Simulation summary

crystal	space group	theory	result
orthorhombic Sr4NiZn3	Pmm2	r2SCAN+rVV10	unit cell volume 234.3 Å³; number of formula units Z 1
orthorhombic TiCuAg3Al	Amm2	DFT-r2SCAN	unit cell volume 187.5 Å³; number of atoms in the cell 12; volume per atom 15.63 Å³
monoclinic InGaPSb	P21/m	DFT-HSE06	unit cell volume (8 atoms) 184.9 Å³
tetragonal CoCuAl2	P4/mmm	DFT-PBEsol	unit cell volume (Z = 1) 48.01 Å³; volume per atom 12.00 Å³